Computed values

r2SCAN+rVV10 with HSE06 band edges gives I-42d SiO2(100) on F-43m InP(110) a valence band offset E_v(SiO2) − E_v(InP) of -3.90 eV and a conduction band offset E_c(SiO2) − E_c(InP) of 2.55 eV.